First-principles data

formula; symmetry; theory; remark; magnetic moment [μB/formula unit]
In₂Al; Immm, orthorhombic; r2SCAN; -; 0.00
FeCo₃B₂; Fmm2, orthorhombic; LDA; -; 4.77
Zn₈SeS₇; P3m1, trigonal; r2SCAN+rVV10; -; 0.00
CuVO₃; R3c, rhombohedral; r2SCAN+U; -; 0.00
K₃Na(SeS)(CO₃); P3, trigonal; HSEsol; -; 0.00
Rb2AgHoF6; I4/m; r2SCAN+SOC; another spin order may be lower; 3.95
WO₃ (tungstic oxide); Cmcm, orthorhombic; r2SCAN+D4; -; 0.00
Rb₂NiPbO₄; P2/m, monoclinic; PBEsol; another spin order may be lower; 2.0
Cu₂ZnGeTe₂S₂; Pmn2₁, orthorhombic; HSEsol; -; 0.00
Y₃Ni₃Sb₄; I4̄3d, cubic; PBE; -; 0.00
VGa₄; Im3̄m, cubic; r2SCAN; other calculations of this phase find no net moment; 0.83
Mo₃Fe₂C; P4₁32, cubic; r2SCAN; -; 5.24
C₅H₉CuNO₅; P1̄, triclinic; r2SCAN+rVV10; -; 0.00
Ho₃Mn₂Cu₇; R3̄m, rhombohedral; revTPSS; 4f moments left out; 6.16
SmAu₂Ge₂; I4/mmm, tetragonal; r2SCAN; 4f moments left out; 0.00
LaNi2O4; I41/a; PBE; -; 1.00
NiNb2O6; Pbcn; revPBE+D3; D3 may have made this false; 2.00
TiCo₆Ge₆; P6/mmm, hexagonal; PBEsol; -; 0.00
KSr2Ni3N3; Pmmm; r2SCAN; -; 0.00
NiHf₂O₆; P2₁2₁2, orthorhombic; r2SCAN+U; -; 0.00
Co3Pb2S2; R-3m; LDA; -; 0.00
Sc₅SiTe₅; C2/m, monoclinic; r2SCAN+rVV10; -; 0.00
Zr₃Nb₂Sn₃; I4/m, tetragonal; r2SCAN; -; 0.00
Ni₅Al₃; P3m1, trigonal; AM05+SOC; another spin order may be lower; 1.33
niobium iron antimonide half-Heusler; -; r2SCAN0; -; 0.00
marcasite-type FeP2; Pnnm; PBE; -; 0.00
Er₆IrI₁₀; P1̄, triclinic; r2SCAN+rVV10; "4f moments left out; the magnetic order is undecided"; 1.00
Ta3Ti2CN4; P3m1; r2SCAN; another spin order may be lower; 1.50
CsRb₂Cl₃; P3̄m1, trigonal; r2SCAN; -; 0.00
RbN3; Immm; r2SCAN+rVV10; -; 0.00
Mn₂NiZn; Fm3̄m, cubic; r2SCAN; -; 8.21
HfCrN₂; P3̄m1, trigonal; r2SCAN; another spin order may be lower; 2.47